Simulation summary

Ce3 Ga1 S6 [Cmc2₁, orthorhombic] by r2SCAN → total magnetic moment 3.0 μB per formula unit
Nb2 Se5 Zn2 [P1, triclinic] by r2SCAN+rVV10 (remark: the magnetic order is undecided) → magnetic moment 0.42 μB per formula unit
Fe2 Os1 P4 Ru1 [Pm, monoclinic] by LDA → magnetic moment 0.24 μB per formula unit
Bi1 F7 Hg2 Pb1 [P1, triclinic] by HSE06 → magnetic moment 0.00 μB per formula unit
Ga1 Ho1 Pd1 [Pnma, orthorhombic] by r2SCAN (remark: 4f moments left out) → net magnetic moment 0.00 μB/formula unit
As1 Ge3 Si2 [R3̄m, rhombohedral] by r2SCAN+D4 → net moment 0.00 μB per formula unit
MgFeIr2 [Fm-3m] by LDA → magnetic moment per formula unit 3.98 μB
O7 Ru1 Si2 [P1, triclinic] by r2SCAN+rVV10 (remark: the magnetic order is undecided) → magnetic moment per formula unit 0.5 μB